Computed values

formula & space group & case & functional & result \\
\hline
MgHgCd2S4 & I-42m & In on Cd's site, in the growth that favours it most & r²SCAN+rVV10 with HSE06 band edges & formation energy at the VBM for charge state +1 -1.34 eV; formation energy at the VBM for charge state 0 0.85 eV \\
TaCoNi & #63 & - & BEEF-vdW & electronic DOS in a window of about ±0.2 eV centered on the Fermi energy 0.775 states/eV per atom \\
La₅Ga₂Bi & #140 & - & r2SCAN & total spin mag. moment incl. SO coupling 0.87 μB per formula unit \\
ordered TlI₀.₄Br₀.₆ & #12 & - & r²SCAN+rVV10 & bulk modulus divided by modulus of rigidity 3.47; vl 1.95 km s⁻¹; speed of sound (transverse waves) 0.89 km s⁻¹; mean sound velocity vm 1.00 km s⁻¹; θD 88 K; minimum lattice thermal conductivity 0.18 W/(m K) \\
AgCuHgGeS₄ & #82 & F-for-S substitution & DD-RSH-CAM & transition level ε(0/+1) measured from the VBM 1.34 eV; transition level ε(0/+1) measured down from the CBM 0.00 eV \\
Cr₄Rh₇Pt & #2 & - & r2SCAN & average QTAIM charge of Cr 0.86 e; average QTAIM charge of Rh -0.41 e; average QTAIM charge of Pt -0.54 e \\
Sc₃Au₂Al₇ & #166 & - & r2SCAN & DOS at the Fermi level (SOC included) 0.39 per eV per atom \\
Ca2TeBr2 & P-3m1 & - & r²SCAN+rVV10 & energy above hull (E_hull) 11 meV/atom; E_coh per atom 4.12 eV atom⁻¹; mass per unit volume 3.79 g/cm3; ΔHf (incl. SOC) -2.132 eV atom⁻¹ \\
Cs2Bi2SnS6 & C2/m & - & r²SCAN+rVV10 & nearest-neighbour bond length d(Sn–S) 2.58 angstrom; nearest-neighbour bond length d(Bi–S) 2.82 angstrom; nearest-neighbour bond length d(Cs–S) 3.45 angstrom \\
Ag2O3 & Fdd2 & Ir substituting for Ag, 1 in 12 & PET-MAD-S 1.6 (machine-learned potential) & ΔE_sub -2.6 eV \\
Fe₄Co₈Al₃Si & #166 & - & r2SCAN & saturation magnetisation μ_0M_s 1.36 T; spin polarization at EF 100 % \\
Sr₂Ir₄GaGe₃ & #115 & - & r2SCAN & occupation n_5d per Ir atom 8.2; occupied Ir 5d band center relative to the Fermi level -2.88 eV; occupation n_4s per Ga atom 1.3; occupied Ga 4s band center relative to the Fermi level -6.86 eV; occupation n_4p per Ga atom 2.1; occupied Ga 4p band center relative to the Fermi level -3.79 eV \\